Formula, Symmetry, Theory, Result
ZrNbN2, "R-3m, rhombohedral", PBE, "unit cell volume (hexagonal axes, 12 atoms) 137.0 Å³"
InAlGa2Se6, "Cm, monoclinic", PBEsol, unit cell volume 466.0 Å³; number of formula units Z 2; volume per atom 23.30 Å³
La4Ga2Sn5, "P2/m, monoclinic", r2SCAN, unit cell volume (Z = 1) 314.2 Å³
simple cubic Sb, -, SCAN, unit cell volume 28.87 Å³; number of atoms in the cell 1
CaCoNiSi2, "I-4m2, tetragonal", r2SCAN, unit cell volume 148.9 Å³; number of atoms in the cell 10
LiAc2IrO6, "P2_1/c, monoclinic", r2SCAN, unit cell volume (Z = 2) 254.8 Å³
LiYC, F-43m, PET-OMAD-S+D3(BJ) (machine-learned potential), unit cell volume 173.1 Å³; number of atoms in the cell 12
MgLa2Al, "P4/mmm, tetragonal", HSE06, unit cell volume 117.9 Å³; number of formula units Z 1